AgCaMg2 [Cmcm]; r2SCAN meta-GGA; unit cell volume (Z = 4) 394.9 Å³; volume per atom 24.68 Å³
CuAu-I-type AsGa2Sb; RPBE; unit cell volume 111.1 Å³; number of formula units Z 1
Ti6Pd16Si7 [Fm-3m]; r2SCAN meta-GGA; unit cell volume 1699 Å³; number of formula units Z 4
K3NaO10Se4 [Pm]; DFT (PBEsol); unit cell volume 327.7 Å³; number of atoms in the cell 18
LaRh [Pnma]; DFT (PBEsol); unit cell volume 181.0 Å³; number of formula units Z 4
Mg15P32Sn16Zn [I-4]; r2SCANh; unit cell volume 3164 Å³; number of formula units Z 2
AgS2Sc [R3m]; r2SCAN+rVV10; unit cell volume (hexagonal axes, 12 atoms) 246.8 Å³
AlGaSb2 [P-4m2]; DFT (PBEsol); unit cell volume (4 atoms) 115.8 Å³
LiRuZn2 [Fm-3m]; DFT (PBE); unit cell volume (Z = 4) 218.2 Å³
AuInS [Pma2]; rVV10; unit cell volume (12 atoms) 331.2 Å³
Ag3AuIn8 [P422]; DFT (PBEsol); unit cell volume (12 atoms) 261.2 Å³
Al2PtZr6 [P-62m]; r2SCAN meta-GGA; unit cell volume 189.0 Å³; number of formula units Z 1; volume per atom 21.00 Å³
OSrTeZn [P6_3mc]; SevenNet-0 (machine-learned potential); unit cell volume 193.3 Å³; number of atoms in the cell 8; volume per atom 24.16 Å³
Fe3Pt4Ru [I4/mmm]; r2SCAN meta-GGA (remark: not the ground state); unit cell volume (Z = 2) 225.5 Å³; volume per atom 14.10 Å³
InNbS2 [P-6m2]; DFT (PBEsol); unit cell volume (4 atoms) 76.72 Å³
Cu2Sb4Sr3Zn2 [P-3m1]; r2SCAN+rVV10; unit cell volume (Z = 1) 287.8 Å³
HgAlSiSb3 [P4/nmm]; r2SCAN+rVV10; unit cell volume 293.0 Å³; number of atoms in the cell 12
CaCuPd [Imma]; r2SCAN meta-GGA; unit cell volume 212.3 Å³; number of atoms in the cell 12
HfInS5Sb [Cm]; r2SCAN+rVV10; unit cell volume 391.4 Å³; number of formula units Z 2
Pb2STe [Pm]; DFT (PBEsol); unit cell volume 123.5 Å³; number of formula units Z 1
C4Nb3Ta [P-6m2]; MACE-MPA-0 (machine-learned potential); unit cell volume 105.2 Å³; number of atoms in the cell 8; volume per atom 13.15 Å³
InNaTe2 [I4/mcm]; vdW-DF-cx; unit cell volume (Z = 4) 485.9 Å³
KCdSbI5Br [P1]; r2SCAN meta-GGA; unit cell volume (Z = 1) 386.2 Å³
HfO6TiZn2 [R3]; r2SCAN meta-GGA; unit cell volume (hexagonal axes) 325.6 Å³; number of atoms in the cell 30